1. Ba3La2Y2O9 (R3): r2SCAN unit cell volume (hexagonal axes) 885.7 Å³, number of formula units Z 3, volume per atom 18.45 Å³
2. Te2P2S (R-3m): r2SCAN+D3(BJ) cell volume V (hexagonal axes, 15 atoms) 346.7 Å³
3. ikunolite (Bi4S3): optB86b-vdW unit cell volume (hexagonal axes, Z = 3) 592.8 Å³
4. MgY2Se3 (I4/mmm): r2SCAN cell volume V (Z = 2) 275.7 Å³
5. ZnIn2GeO6 (R3): sX-LDA cell volume (hexagonal axes, Z = 3) 318.9 Å³
6. Cd2SeTe (P3m1): AM05 cell volume 124.6 Å³, number of formula units Z 1
7. Hf5As4 (Cmce): r2SCAN unit-cell volume (36 atoms) 681.1 Å³
8. WSn4S10 (P-3m1): rVV10 unit cell volume 338.9 Å³, number of atoms in the cell 15
9. Tl2CdNp3O12 (C2/m): r2SCAN+U unit-cell volume 675.4 Å³, number of atoms in the cell 36
10. ScAlWO6 (P-31c): N12 volume of the conventional unit cell 184.0 Å³, number of atoms in the cell 18
11. Au6In2BiSb3 (Pm): r2SCAN unit cell volume (12 atoms) 283.7 Å³
12. LaNi2Si2 (I4/mmm): r2SCAN unit cell volume (10 atoms) 162.8 Å³, volume per atom 16.28 Å³